Computed values

AgCd2AlO4(1 0 0) surface (space group I-42m), 12.6 Å thin film / HSE12s / calculated minimum direct band gap: 1.664 eV
C5H4O3N2S2 (space group P-1) / r2SCAN+rVV10 / ΔEf: -0.41 eV/atom
ilmenite NaSbO3 (space group R-3) / r²SCAN / electron Fröhlich coupling constant: 1.78 / Eb (electron polaron): 119 meV / electron polaron effective mass: 0.57 m₀ / hole Fröhlich coupling constant: 7.62 / ⟨ħω_LO⟩: 66 meV
NaTl-type LiIn / PBE / ΔEf: -0.27 eV/atom
CaY2Ru (space group P4/mmm) / r²SCAN / shear modulus: 23.4 GPa / elastic modulus (E): 60.3 GPa / Poisson's ratio: 0.29 / crystallographic density Dx: 4.63 g/cm3 / bulk modulus B: 46.0 GPa / universal anisotropy index A^U: 1.9
BaRuGeO6 (space group P312) / r²SCAN / average volume per atom: 14.4 Å^3/atom
In2TiF6 (space group C2/m) / r2SCAN+U+rVV10 shifted to the HSE06 gap / calculated energy difference ΔE (absorption onset minus band gap): 0.28 eV / lowest photon energy with direct absorption coefficient α_dir ≥ 10 μm⁻¹: 2.61 eV / coefficient of direct absorption for 589 nm light: 0.00 per μm / maximum theoretical PV efficiency for a 0.5-micrometer-thick absorber (direct absorption only): 12.5 %
LaFeIrGa2 (space group I-4m2) / MACE-MPA-0 (machine-learned potential) (remark: doubtful: it relaxed to a cell whose proportions differ from the given one's by over 8%) / lowest q = 0 optical phonon frequency ν_opt (minus sign if imaginary): 48.90 cm⁻¹
La2MoO5 (space group I4/m) / HSE06 / largest absolute integrated magnetization in any Mo atomic sphere: 0.33 Bohr magnetons
Rb2(OH)Br (space group P21/m), Br vacancy (VBr), growth conditions giving the lowest defect formation energy / r2SCAN+rVV10 with HSE06 band edges / formation energy (charge +1, Fermi level at VBM): -3.43 eV / formation energy (charge 0, Fermi level at VBM): 0.32 eV / formation energy (charge -1, Fermi level at VBM): 5.39 eV
CrThS3 (space group Pnma) / r2SCAN+rVV10 / shear modulus: 41 GPa / elastic modulus (E): 105 GPa
Si4C3Ge (space group Pmm2), ε_biax = +2% in the (001) plane / PBEsol / lowest q = 0 optical phonon frequency ν_opt (minus sign if imaginary): 139.3 cm⁻¹
Mg6Se5S (space group C2/m), Mg vacancy (VMg), Wyckoff 8j, x = 0.24, y = 0.34, z = 0.75 / r2SCAN with HSE06 band edges / unpaired-spin count for q = +2: 0.00 / unpaired-spin count for q = -1: 1 / unpaired-spin count for q = -2: 0.00
cubic aluminum(111) on top of hexagonal molybdenum monocarbide (11-20), lattice match 3 / r2SCAN+rVV10 / work of interfacial separation: 3.78 J m⁻² / minimum interfacial distance: 2.08 Å / ΔΦ (film relative to the substrate): -0.125 eV
Mg2Zn2Al (space group P4/mbm) / r²SCAN / Vzz(Mg): 0.65 ×10²¹ V/m² / EFG asymmetry parameter η at the Mg site: 0.15 / size of the Mg NMR quadrupolar coupling CQ: 3.11 MHz / highest nuclear quadrupole resonance frequency of magnesium: 0.930 MHz / Vzz(Zn): -1.56 ×10²¹ V/m² / EFG asymmetry parameter η at the Zn site: 0.86
Ca2AlRhO5 (space group Cmc21) / r²SCAN / m*_DOS (electrons): 3.9 m₀ / effective density of states at the conduction band edge at 300 K: 1.9e+20 cm⁻³ / spacing of the two lowest CBs: 0.27 eV / effective mass of holes: 3.5 m₀ / hole DOS mass mdh: 3.4 m₀ / 300 K effective density of valence-band states NV: 1.6e+20 cm⁻³
CrPt2Al (space group P4/mmm), substitutional Ga impurity at the Al site (GaAl), 25% Ga doping / PBEsol+DMFT / largest paramagnetic-state d-shell local moment at long times: 3.889 Bohr magnetons / maximum equal-time d-shell moment: 4.044 Bohr magnetons
Nb6C5 on Ge(001) / r2SCAN with HSE06 band edges (remark: this method failed its lab check) / φBn: 0.52 eV / φBp: 0.13 eV
Hf4GaP (space group I422) / r²SCAN / unscreened intraband plasma energy: 3.29 eV / smallest principal Drude plasma energy ħω_p: 2.71 eV / position of the lowest plasmon resonance: 18.62 eV / solar-weighted absorptance of an optically thick sample: 48 % / visible light transmittance of a 10 nm film: 28 % / spectral width of the hyperbolic regime: 0.00 eV
CaLa2Zn (space group P4/mmm) / r²SCAN / ħω_p: 2.88 eV / root-mean-square Fermi velocity: 3.21 ×10⁵ m/s / ρ0 × λ: 20.7 ×10⁻¹⁶ Ω m² / ωp,min: 2.88 eV / highest plasma frequency ωp in any direction: 2.89 eV / ρλ product along the best axis: 19.9 ×10⁻¹⁶ Ω m²
YFe2Co2B (space group Cmm2) / r²SCAN / maximum ρλ over the transport axes: 105 ×10⁻¹⁶ Ω m²
TiNiCo2 (space group P4/mmm) / SevenNet-l3i5 (machine-learned potential) (remark: doubtful: it relaxed to a cell whose proportions differ from the given one's by over 8%) / bulk elastic modulus: 173 GPa
BiNbF10 (space group P-1) / r2SCAN+rVV10 / nearest-neighbour Nb–F distance: 1.81 Å / nearest-neighbour Bi–F distance: 1.96 Å
IrSe2F (space group C2/m) / r²SCAN / energy separation between the two highest valence bands: 0.54 eV